Crystal & Symmetry & Functional & Result \\
\hline
Ag6ZnSb & P4/mmm & DFT (r2SCAN) & E_hull 70 meV atom⁻¹; cohesion energy 2.61 eV per atom; DOS at the Fermi level 0.30 per eV per atom; unrenormalised electronic heat capacity coefficient 5.76 mJ/(mol K²); mass density 9.65 g/cm^3; formation energy E_f calculated with spin–orbit coupling (SOC) 0.046 eV per atom \\
In4I3Cl2 & C2/m & r2SCAN+rVV10 & E_hull 83 meV atom⁻¹; cohesion energy 2.66 eV per atom; DOS at the Fermi level 0.34 per eV per atom; unrenormalised electronic heat capacity coefficient 7.20 mJ/(mol K²); mass density 4.99 g/cm^3; formation energy E_f calculated with spin–orbit coupling (SOC) -0.694 eV per atom \\
Ti3Pd4Al2 & C2/m & DFT (r2SCAN) & E_hull 10 meV atom⁻¹; cohesion energy 4.88 eV per atom; DOS at the Fermi level 0.54 per eV per atom; unrenormalised electronic heat capacity coefficient 11.34 mJ/(mol K²); mass density 7.58 g/cm^3 \\
Y2MgIr & P4/mmm & DFT (r2SCAN) & E_hull 73 meV atom⁻¹; cohesion energy 4.79 eV per atom; DOS at the Fermi level 0.67 per eV per atom; unrenormalised electronic heat capacity coefficient 6.32 mJ/(mol K²); mass density 6.82 g/cm^3; formation energy E_f calculated with spin–orbit coupling (SOC) -0.506 eV per atom \\
Y6ScS8 & Fm-3m & DFT (r2SCAN) & E_hull 0.0 meV atom⁻¹; cohesion energy 5.82 eV per atom; DOS at the Fermi level 0.36 per eV per atom; unrenormalised electronic heat capacity coefficient 12.8 mJ/(mol K²); mass density 4.19 g/cm^3 \\
LaYPtZn & Amm2 & DFT (r2SCAN) & E_hull 60 meV atom⁻¹; cohesion energy 4.60 eV per atom; DOS at the Fermi level 0.88 per eV per atom; unrenormalised electronic heat capacity coefficient 8.32 mJ/(mol K²); mass density 8.26 g/cm^3; formation energy E_f calculated with spin–orbit coupling (SOC) -0.784 eV per atom \\
YNi2Al5 & Immm & DFT (r2SCAN) & E_hull 10 meV atom⁻¹; cohesion energy 4.53 eV per atom; DOS at the Fermi level 0.28 per eV per atom; unrenormalised electronic heat capacity coefficient 5.36 mJ/(mol K²); mass density 4.39 g/cm^3 \\
TiMn3Pd12 & P4/mmm & DFT (r2SCAN) & E_hull 4 meV atom⁻¹; cohesion energy 4.42 eV per atom; DOS at the Fermi level 0.67 per eV per atom; unrenormalised electronic heat capacity coefficient 25.1 mJ/(mol K²); mass density 10.42 g/cm^3 \\
monoclinic VTe2 & C2/m & r2SCAN+rVV10 & E_hull 93 meV atom⁻¹; cohesion energy 3.77 eV per atom; DOS at the Fermi level 0.53 per eV per atom; unrenormalised electronic heat capacity coefficient 3.78 mJ/(mol K²); mass density 6.53 g/cm^3; formation energy E_f calculated with spin–orbit coupling (SOC) -0.453 eV per atom \\
TiGeTe3 & Pnma & r2SCAN+rVV10 & E_hull 45 meV atom⁻¹; cohesion energy 3.78 eV per atom; DOS at the Fermi level 0.08 per eV per atom; unrenormalised electronic heat capacity coefficient 0.95 mJ/(mol K²); mass density 5.73 g/cm^3; formation energy E_f calculated with spin–orbit coupling (SOC) -0.477 eV per atom \\
RaTl3 & P63/mmc & DFT (r2SCAN) & E_hull 12 meV atom⁻¹; cohesion energy 2.26 eV per atom; DOS at the Fermi level 0.55 per eV per atom; unrenormalised electronic heat capacity coefficient 5.16 mJ/(mol K²); mass density 9.76 g/cm^3; formation energy E_f calculated with spin–orbit coupling (SOC) -0.374 eV per atom \\
Mg4Ag & I4/m & DFT (r2SCAN) & E_hull 34 meV atom⁻¹; cohesion energy 2.02 eV per atom; DOS at the Fermi level 0.29 per eV per atom; unrenormalised electronic heat capacity coefficient 3.40 mJ/(mol K²); mass density 3.31 g/cm^3 \\